Simulation summary

Compound; Symmetry; Case; Theory; Remark; Result
cesium thallium magnesium bromide (Cs₃TlMg₂Br₈); P3̄m1, no. 164; -; r²SCAN+rVV10; -; "hole effective mass mh* in the (001) plane 2.8 m_0; mh* (∥ c) 5.0 m_0"
AlPSe₄; I222, no. 23; -; r²SCAN+rVV10; -; "⟨q_Bader⟩(Al) 2.24 e; ⟨q_Bader⟩(P) 0.51 e; ⟨q_Bader⟩(Se) -0.69 e"
Cs3Sb2I9; P-3m1; -; r²SCAN+D4; -; heat of formation -1.02 eV atom⁻¹
PbZr0.5Ti0.5O3/PbHf0.75Sn0.25O3 on PbZr0.75Ti0.25O3(001); -; -; a dielectric-dependent hybrid+SOC; this method failed a lab check: barrier for electrons; conduction band offset ΔEc (positive if lower in PbZr₀.₅Ti₀.₅O₃) 0.337 eV
aluminum tantalum oxide (AlTaO₄); Pnc2, no. 30; electrons in the conduction band; HSE06+SOC; -; "thermopower at 600 K for a doping level of 1e+18 cm⁻³ -825 μV/K; thermopower at 600 K for a doping level of 1e+19 cm⁻³ -627 μV/K; thermopower at 600 K for a doping level of 1e+20 cm⁻³ -428 μV/K; thermopower at 600 K for a doping level of 1e+21 cm⁻³ -231 μV/K"
Ca₂Cu(PO₄)₂; P1̄, no. 2; -; r2SCAN meta-GGA; -; Js 0.069 T
cubic LaRu₂(100)/trigonal Sm₂O₂S(011̄1) interface; -; -; r²SCAN+rVV10; this method failed a lab check: work of separation; ideal work of separation (W_sep) 1.54 J/m^2
Ge2TeSe; Pm; -; the study of doping limits (r²SCAN+rVV10, against HSE06's band edges); -; "depth of the n-type pinning level below the bottom of the conduction band 0.45 eV; EF − EV at the p-type doping limit -0.75 eV"
hexagonal CsNiF3; P63/mmc; -; r²SCAN+U; -; "mean Cs on-site force constant 32 N/m; mean Ni on-site force constant 254 N/m; mean F on-site force constant 96 N/m"
Ru-Rh-Al compound RuRh₃Al₄; Pmmm, no. 47; -; r2SCAN meta-GGA; -; volume 13.2 Å³ per atom
iron nickel boride (FeNi₂B); Pnma, no. 62; (001)-plane biaxial strain: +1%; DFT-LDA; -; "density of states N(E) averaged over approximately EF ± 0.4 eV 0.811 states/eV per atom; spin polarization ratio near the Fermi energy -47.94 %; max. atomic spin moment ms 2.238 μB"
xenotime YPO4; I41/amd; interstitial Li, in the growth that favours it most; r²SCAN with HSE06 band edges; further charges may be stable; E_form at the VBM (q = +1) -3.25 eV